Computed values

[r2SCAN+U] Ba4Fe3V(SO4)8 (P-1): enthalpy of formation = -2.11 eV atom⁻¹